Computed values

hybrid DFT (HSE06) predicts that RbNa2CeBr6 (No. 146) has a sizes of the largest moments within atomic spheres (Ce) of 0.99 μB.
r2SCAN+rVV10 gives Na2TlAsBr6 (No. 146) a computed least direct gap with spin-orbit coupling of 2.22 eV.
DFT (r2SCAN) gives Y4InSi3 (No. 25) a unscreened plasma energy of free electrons of 3.43 eV, a least unscreened plasma energy over polarisations of 1.89 eV, a lowest plasmon of 14.08 eV, a sunlight absorbed by an opaque piece of 53 %, a daylight through a 10 nm film of 32 % and a width of hyperbolic range of 0.00 eV.
DFT (r2SCAN) gives CrZr31O15N33 (No. 1) (remark: the magnetic order is undecided) a largest atomic moment of 0.92 μB.